First-principles data

| Crystal | Space group | Case | Method | Remark | Result |
|---|---|---|---|---|---|
| rhombohedral TaWMoP3 | R3 | - | PET-OMat-S (machine-learned potential) | without LO-TO splitting | highest-frequency Γ mode without LO–TO splitting 393 cm⁻¹ |
| hexagonal Co3Si | P6_3/mmc | +2% strain applied along the [0001] axis | r2SCAN | - | average volume per atom 10 A^3/atom |